Task: estimate the r²SCAN result for WNi9Sn2 (P4/mmm).
Answer: calculated band gap including spin-orbit coupling 0.00 eV

Q: What does HSE give for PtNi2Ga3 (P4/mmm)?
A: The calculated electronic band gap is 0.00 eV.